Task: estimate the HSE06 hybrid DFT result for La3YO6 in Ia-3 (temperature: 300).
Answer: c-axis κl at room temperature obtained by solving the BTE at the HSE06 level 6.23 W/mK

Task: estimate the HSE06 hybrid DFT result for scheelite-type samarium(III) arsenate (temperature: 300).
Answer: c-axis κl at room temperature obtained by solving the BTE at the HSE06 level 6.05 W/mK

Task: estimate the HSE06 hybrid DFT result for O2Si7Y2 in R-3m, rhombohedral (temperature: 300).
Answer: c-axis κl at room temperature obtained by solving the BTE at the HSE06 level 6.85 W/mK

Task: estimate the HSE06 hybrid DFT result for HgMg2S4Zn in I-42m, tetragonal (temperature: 300).
Answer: c-axis κl at room temperature obtained by solving the BTE at the HSE06 level 3.70 W/mK

Q: What does HSE06 hybrid DFT give for Li3AlH6 in R-3 (temperature: 300)?
A: The c-axis κl at room temperature obtained by solving the BTE at the HSE06 level is 6.20 W/mK.